When K3Ru2O6 (space group R3) is calculated with DFT-r2SCAN, the mean atoms-in-molecules (AIM) basin volume for K is 19.9 Å3, the mean atoms-in-molecules (AIM) basin volume for Ru is 10.7 Å3 and the mean atoms-in-molecules (AIM) basin volume for O is 15.4 Å3.

When Ba2InTiTe5 (space group Cmc21) is calculated with r2SCAN+rVV10 shifted to the HSE06 gap, the calculated blueshift of the absorption onset from the bandgap is 0.01 eV, the direct absorption onset at α = 10 μm⁻¹ is 2.10 eV, the linear absorption coefficient (direct transitions, 589 nm) is 11 per μm and the ideal solar cell efficiency for a 0.5 μm thick absorber with direct absorption only is 30.5 %.

When holes in scheelite-type BaMoO4 (space group I41/a) is calculated with r2SCAN+SOC, the maximum power factor per unit relaxation time (PF/τ) at 300 K is 20 ×10¹⁰ W/(m K² s), the maximum power factor per unit relaxation time (PF/τ) at 600 K is 23 ×10¹⁰ W/(m K² s) and the maximum power factor per unit relaxation time (PF/τ) at 900 K is 22 ×10¹⁰ W/(m K² s).

When Mn6FeCo5 (space group Immm) is calculated with DFT-r2SCAN, the 44 component of the elastic stiffness tensor in Voigt notation is 131 GPa, the 55 component of the elastic stiffness tensor in Voigt notation is 78.8 GPa and the 66 component of the elastic stiffness tensor in Voigt notation is 130 GPa.